Computed values

[HSE06] Ti3Zn2O, (001) film, about 8 Å thick (on the ordered crystal's own axes): work function = 3.66 eV
[r2SCAN] TaCo6Ga5 (Cmmm): mean atomic volume = 12.2 Å3/atom
[r2SCAN] Y3Ir7Ga2 (R-3m): first-neighbor distance r(Ir–Ga) = 2.52 Å, distance between nearest iridium atoms = 2.61 Å, first-neighbor distance r(Y–Ir) = 3.08 Å, first-neighbor distance r(Y–Ga) = 3.14 Å
[r2SCAN+rVV10] Cr₂Co₅Ni (I4/mmm, no. 139): heat of formation = 0.24 eV/atom
[r2SCAN with HSE06 band edges] Sr₂GeO₄ (strontium orthogermanate) (P2₁/c, no. 14), interstitial germanium (Geᵢ) (remark: further charges may be stable): ZPL for capture of a valence-band hole (initial charge state +3) = 2.89 eV, Franck–Condon shift for hole capture at charge +3 = 2.31 eV, avg. phonon energy (h⁺ capture at q = +3) = 43 meV, lower bound on the electron–phonon coupling strength (Huang–Rhys S) for hole capture at defect charge +3 = 53.3, crossing-point barrier for nonradiative multiphonon hole capture by the center in charge state +3 = 0.04 eV
[r2SCAN] YFeSi₃ (I4mm, no. 107): net spin moment = 0.00 μB per atom
[r2SCAN+rVV10 with HSE06 band edges] Ag₂SnTe₂Se (Cmc2₁, no. 36), substitutional nitrogen on the selenium site (NSe): ε(0/-) − E_v = 0.08 eV, E_c − ε(0/-) = 0.45 eV
[WC] Rb₂AlF₆ (P3̄m1, no. 164): mean atomic volume = 15.1 Å3/atom
[r2SCAN+rVV10] 3R graphite (carbon): heat of formation = 0.00 eV/atom [lab value: C (diamond, Fd-3m): formation enthalpy 0.45 kcal/mol, or 0.0195 eV/atom (298.16 K, relative to graphite)]
[r2SCAN+rVV10] face-centered cubic gold(110)/α-Ge₃N₄(101̄0) stack (remark: this method failed a lab check: work of separation): interface separation energy = 1.64 J m-2
[r2SCAN] Cs₂Pb₂I₃Cl₂Br (Amm2, no. 38) (remark: doubtful: two programs disagree under PBEsol): zero-frequency electronic refractive index (directional average) = 2.096
[r2SCAN] La₅Sb₃Br (P6₃/mcm, no. 193): highest phonon energy ħω_max = 22 meV
[DD-RSH-CAM] Mg₂Te₂O₇ (Cm, no. 8), substitutional chlorine on the oxygen site (ClO), 4b site (0.39, 0.19, 0.68): ε(+/-) − E_v = 3.33 eV, E_c − ε(+/-) = 2.83 eV
[HSE06+SOC] MgHg2S3 (Imm2), electrons: thermopower S with 1e+18 carriers/cm³ at 900 K = -408 uV/K, thermopower S with 1e+19 carriers/cm³ at 900 K = -218 uV/K, thermopower S with 1e+20 carriers/cm³ at 900 K = -79 uV/K
[r2SCAN] HfO₂ (hafnia) (Pca2₁, no. 29), vacancy–titanium defect pair (VHf–TiHf) (remark: Ti_Hf–v_Hf can rearrange into a lower defect; v_Hf can rearrange into a lower defect): pairing energy for Ti_Hf⁰ + V_Hf²⁻ → (Ti_Hf–V_Hf)²⁻ (positive if bound) = 0.46 eV
[r2SCAN+rVV10] C₂H₈Cl₂N₄O₂Zn (P1̄, no. 2): energy separation between the two highest valence bands = 0.00 eV
[r2SCAN] W₉Si (Cmmm, no. 65): calculated density = 17.93 g/cm³, energy relative to competing phases = 97 meV per atom, cohesive energy of the solid = 7.59 eV/atom, electronic density of states at the Fermi level N(E_F) = 0.46 per eV per atom
[r2SCAN+rVV10] CrW₂Se₄S₂ (Pc, no. 7): shear modulus = 35.1 GPa, Young's modulus (Y) = 85.5 GPa, Poisson ratio = 0.22, calculated density = 7.58 g/cm³, bulk modulus under hydrostatic loading = 39.0 GPa, universal elastic anisotropy (A_U) = 4.4
[optB88-vdW] Mn2Pt3Al (P4mm): net spin moment = 1.22 μB per atom
[r2SCAN] cubic lanthana: heat of formation = -3.65 eV/atom [lab value: La2O3 (hexagonal, P-3m1): formation enthalpy -428.7 kcal/mol (298.15 K)]
[TM] YMn₂Co₂ (I4/mmm, no. 139) (remark: not the ground state; doubtful: it includes the strain energy of another functional's geometry): heat of formation = 0.08 eV/atom
[PBEsol] FeRhCo₂ (I4̄m2, no. 119) (remark: without LO-TO splitting): maximum zone-center phonon frequency (no LO-TO splitting) = 266 cm⁻¹
[r2SCAN+rVV10] Zn₄BeS₅ (I4̄, no. 82): heat of formation = -1.02 eV/atom
[r2SCAN] CsRh₃O₆ (Cmcm, no. 63) (remark: the magnetic order is undecided): maximum local magnetic moment = 0.11 Bohr magnetons, magnetization = 0.04 T, unsigned degree of spin polarisation at E_F = 50 %, lowest energy among non-FM spin configurations, referenced to FM = 2 meV per magnetic atom
[r2SCAN] Ni₇In₂GaAs₂ (C2/m, no. 12): plasma frequency = 3.33 eV, r.m.s. Fermi speed = 4.08 ×10⁵ m/s, ρλ = 20.1 ×10⁻¹⁶ Ω m², ħω_p,min = 2.70 eV, maximum Drude plasma frequency = 3.61 eV, product of bulk resistivity and mean free path (ρ_0λ) along the optimal axis = 17.2 ×10⁻¹⁶ Ω m²
[r2SCAN] AgAu₄Zn₂Al (R3̄m, no. 166): bulk modulus B = 127 GPa
[r2SCAN+rVV10] NH₄AsO₂ (ammonium metaarsenite) (P2₁/c, no. 14): mean atoms-in-molecules (AIM) charge on N = -1.26 e, mean atoms-in-molecules (AIM) charge on H = 0.51 e, mean atoms-in-molecules (AIM) charge on As = 1.76 e, mean atoms-in-molecules (AIM) charge on O = -1.26 e
[r2SCAN] Mg6Pd8SbAs (P2/m), +0.5% biaxial strain in the (001) plane: first-shell As bond distance (max.) = 2.742 Å, out-of-plane strain normal to (001) = -0.356 %
[HSE06] HfAs2O7 (P21/c), Nb on Hf's site: ε(+/0) − E_v = 4.02 eV, E_c − ε(+/0) = 2.23 eV, ε(0/-) − E_v = 4.42 eV, E_c − ε(0/-) = 1.82 eV, ε(-/3-) − E_v = 4.56 eV, E_c − ε(-/3-) = 1.68 eV
[HSE06+SOC] SrHfV2O8 (C2/m), holes: thermopower S with 1e+18 carriers/cm³ at 600 K = 730 uV/K, thermopower S with 1e+19 carriers/cm³ at 600 K = 531 uV/K, thermopower S with 1e+20 carriers/cm³ at 600 K = 336 uV/K, thermopower S with 1e+21 carriers/cm³ at 600 K = 158 uV/K
[r2SCAN] Zr₄Ga₃Si₅ (Cm, no. 8): DOS near E_F (about ±0.4 eV) = 0.339 states/eV per atom
[r2SCAN] Ti₂Bi₃Sb (Fmm2, no. 42): bulk modulus B = 76 GPa